First-principles data

crystal; symmetry; system; functional; result
lead aluminum tantalum oxide (Pb₂AlTaO₆); Fm3̄m; -; WC; calculated band gap 2.58 eV
BaNi(PO₄)₂; P3̄; absolute temperature 600 K; r2SCAN+U; "lattice thermal conductivity 2.6 W/(m K); isotopically pure lattice thermal conductivity 2.6 W/(m K); lattice thermal conductivity in 100 nm grains 2.2 W/(m K); lattice thermal diffusivity 0.89 mm²/s; isochoric heat capacity 2.93 MJ/(m³ K); heat capacity weighted anharmonic linewidth percent of frequency 4.1"